Calculated properties

- TaMgSbO6 in P321: r2SCAN+rVV10 density 7.21 g/cm³, energy above competing phases 41 meV/atom, cohesive energy 5.90 eV/atom
- barium palladium sulfide (BaPd2S3) in P4_12_12: r²SCAN (remark: elastically unstable) density 5.17 g/cm³